{"formula": "ScIn2Ga3N6", "sg": "Cm", "xc": "PET-OMat-S (machine-learned potential)", "cell volume (24 atoms) [Å³]": 327.0}
{"formula": "Y6AsBi4Sb", "sg": "C2", "xc": "r2SCAN", "cell volume [Å³]": 722.4, "number of formula units Z": 2}